crystal; space group; system; method; smallest HSE06 direct gap between the top two valence bands near the band edge [eV]; e–h direction contrast at the HSE06 level; HSE06 max(⟨me*⟩, ⟨mh*⟩) [m_0]
tetragonal ordered BaMg1.5Cd0.5As2; P-4m2; carriers: both; DFT-HSE06; 0.30; 73.0; 0.60